DFT results

Formula	Symmetry	Case	Functional	Average distance from each atom to its closest neighbor [Å]	Film thickness t from the outermost nuclear positions [Å]	Shortest interatomic distance [Å]
In2GaAs3	C2221	(110) surface, 17.0 Å film	DFT (PBEsol)	2.558	15.60	2.466